First-principles data

We ran r2SCAN+rVV10 on a GeI₂/ZrS₂ van der Waals heterostructure and found that its binding energy is 11.8 meV/Å², its spacing is 3.52 Å and its interface dipole is -0.122 eV.
We ran r2SCAN meta-GGA on Al₃GaAg₄La₂ (space group P-4m2) and found that its permittivity at 633 nm (ε1) is -7.0 and its permittivity at 633 nm (ε2) is 15.
We ran r2SCAN meta-GGA on ZrCaGeO₅ (space group C2/c) and found that its lowest optical phonon at the zone centre (negative if imaginary) is -34.54 cm⁻¹, its mean electronic relative permittivity is 3.619 and its long-wavelength refractive index (mean over directions) is 1.903.
We ran r2SCAN shifted to the HSE06 gap on lanthanum lutetium oxide (LaLuO₃) (space group R-3c) and found that its refractive index at 589 nm (across c) is 2.08 and its refractive index at 589 nm (along c) is 1.98.
We ran r2SCAN meta-GGA on Au₂MoTi₂ (space group Cmmm) and found that its states at the Fermi level is 0.59 per eV per atom.
We ran r2SCAN+rVV10 shifted to the HSE06 gap on NpK₃S₄ (space group P2/c) and found that its refractive index at long wavelengths is 2.58, its electronic permittivity is 6.66, its refractive index at 589 nm is 2.47, its birefringence at long wavelengths is 0.744, its birefringence at 589 nm is 1.644 and its onset of direct absorption at 1 per μm is 1.20 eV.
When an In_Cd center in CdMg₂Se₃ (space group Cc) (growth conditions giving the lowest defect formation energy) is calculated with r2SCAN+rVV10 with HSE06 band edges (remark: further charges may be stable), the formation energy with Fermi level at valence band top (charge +1) is -1.63 eV and the formation energy with Fermi level at valence band top (charge -1) is 3.94 eV.
When a Mo_Fe center (next to 8 Co and 4 Ni) in Ni₃Co₃Fe₂ (space group P-4m2) (1 out of 8) is calculated with DFT (PBEsol), the lattice constant a is 3.512 Å, the lattice constant c is 6.913 Å, the mean distance from the doped site to its 12 nearest neighbours is 2.494 Å and the change in volume per atom is 0.738 %.
We ran HSE06 hybrid DFT on TaCsTeO₆ (space group P312) (remark: doubtful: it includes the strain energy of another functional's geometry) and found that its energy of formation is -1.98 eV per atom.
We ran r2SCAN meta-GGA on a vacancy of Al next to a vacancy of As in zinc-blende AlAs (space group F-43m) and found that its metastable transition level above valence band (0/-1) is 0.99 eV and its metastable transition level above valence band (-1/-2) is 0.88 eV.
We ran r2SCAN meta-GGA on IrMgEu₂O₆ (space group P2₁/c) and found that its resistivity times mean free path along worst axis is 59.4 ×10⁻¹⁶ Ω m² and its spin polarisation of current is 100 %.
When CuAgBaS₂ (space group Cmme) is calculated with r2SCAN meta-GGA, the elastic constant (C44) is 32.3 GPa, the elastic constant (C55) is 31.5 GPa and the elastic constant (C66) is 3.3 GPa.
We ran r2SCAN meta-GGA on Mg₁₁Cu₂O₁₃ (space group C2/m) (600 K) and found that its frequency below which heat is carried (50%) is 110 cm-1 and its frequency below which heat is carried (90%) is 347 cm-1.
We ran r2SCAN+rVV10 on the (0001) Bi₂Sr₂S₅ surface (space group P-3m1) and found that its surface energy is 0.14 J/m².
We ran r2SCAN meta-GGA on Heusler MnNi₂Ge (space group Fm-3m) and found that its largest atomic moment is 3.68 μB, its magnetisation is 1.06 T, its size of the spin polarisation at Fermi level is 22 % and its lead of parallel spins over the best other order is 83 meV per magnetic atom.
When the (10-10) surface of MgScGa (space group P63/mmc) (4.1 Å film) is calculated with HSE12s, the density of states within about 0.2 eV of the Fermi level is 0.835 states/eV per atom.
When BaSrHgSb2 (space group Cmc21) is calculated with PBEsol+D3(BJ), the volume is 31.3 Å³ per atom.
When Sn5GeAs6 (space group Cm) is calculated with r2SCAN+D3(BJ), the mean electron mass is 0.11 electron masses.
We ran r2SCAN+rVV10 with HSE06 band edges on ScSb3Te6 (space group R-3m) and found that its p type limit above valence band is -0.12 eV and its n type limit below conduction band is 0.34 eV.
When Bi₂CaO₆ (space group P4₂/mnm) is calculated with r2SCAN meta-GGA (remark: without LO-TO splitting), the top optical phonon is 653 cm⁻¹.
We ran r2SCAN meta-GGA on Ni₄TiMg (space group F-43m) and found that its density is 6.868 g/cm³, its mean distance to the nearest neighbour is 2.491 Å, its lattice constant a is 6.671 Å and its mean distance from the Ti site to its 16 nearest neighbours is 2.797 Å.
When PuMnPb₂O₆ (space group C2/m) is calculated with r2SCAN+U, the volume is 14.3 Å³ per atom.
We ran HSE06 hybrid DFT on a neutral Sbᵢ center in Pd₃MgCa₂Sb₄ (space group P-4m2) (30-atom cell, μ_i = μ_i(pure element)) (remark: doubtful: it includes the strain energy of another functional's geometry) and found that its defect formation energy is 1.87 eV.
When ZrTiSi2 (space group Pmn21) is calculated with PET-MAD-S 1.6 (machine-learned potential), the lowest optical phonon at the zone centre (negative if imaginary) is 153.2 cm⁻¹.
We ran r2SCAN+rVV10 on LiCu2InS4 (space group I-4) and found that its least plasma energy over polarisations is 2.62 eV, its ratio of the second-greatest to the greatest of the three principal plasma energies is 0.78, its share of sunlight that a flat surface absorbs is 63 %, its transmittance of daylight through a film 200 nm thick is 16 %, its plasmonic quality −ε1/ε2 at 555 nm is 0.00 and its reflectance at 555 nm is 8 %.
When RhAlF₆ (space group R-3) is calculated with DFT (PBEsol), the lowest optical phonon at the zone centre (negative if imaginary) is 158.2 cm⁻¹, the mean electronic relative permittivity is 2.953, the long-wavelength refractive index (mean over directions) is 1.718 and the birefringence (extraordinary less ordinary index) is 0.061.
We ran r2SCAN meta-GGA on Ag₂Pd₃Y (space group Cmmm) and found that its mean Bader charge (Y) is 1.74 e, its mean Bader charge (Pd) is -0.51 e and its mean Bader charge (Ag) is -0.10 e.
When C₁₆H₁₀Br₂F₄N₆O₂ (space group P-1) is calculated with r2SCAN+rVV10, the energy above hull is 302 meV/atom, the cohesive energy is 4.98 eV/atom and the density is 2.10 g/cm³.
We ran r2SCAN meta-GGA on Au₂La₆N (space group P2₁/c) and found that its net moment is 0.07 μB per atom.
When orthorhombic perovskite iron(II) titanate is calculated with MVS (remark: not the ground state), the largest spin moment on one atom is 3.772 μB. In the lab, FeTiO3 (ilmenite, R-3) shows an ordered moment of 4 μB (for Fe).
We ran vdW-DF3-opt2 on germanium (Ge) and found that its theoretical band gap is 0.00 eV.
We ran r2SCAN meta-GGA on the (As_Ge–Hᵢ) defect complex in rutile germanium dioxide (space group P4₂/mnm) and found that its transition level above valence band (+2/0) is 2.07 eV.